Simulation summary

DFT (r2SCAN) gives Cu5O13P3 (P2_1/m) a density of electronic states at ε_F of 0.15 per eV per atom.

RPBE gives the Zn4MgSe5(11-20) surface (P3m1) a H adsorption energy (RPBE) of 1.87 eV.

r2SCAN+U predicts that Pd3FeBi2O8 (P-1) (at 600 K) (remark: metallic, and in good metals electrons carry most of the heat; the lattice part leaves out scattering by electrons, so may be too high) has a phononic part of the thermal conductivity of 2.4 W/mK, a κ_lat without phonon-isotope scattering of 2.4 W/mK, a κ_lat (grain size 100 nm) of 2.0 W/mK, a phonon thermal diffusivity of 0.78 mm²/s, a C_V per unit volume of 3.08 MJ/(m³ K) and an anharmonic phonon linewidth as a percentage of phonon frequency (weighted by heat capacity) of 3.7.

r2SCAN, against HSE06's band edges predicts that Cd on Si's site in diamond cubic Si (Fd-3m) has an ionization energy of the deepest defect level, measured from the nearer band edge of 0.47 eV.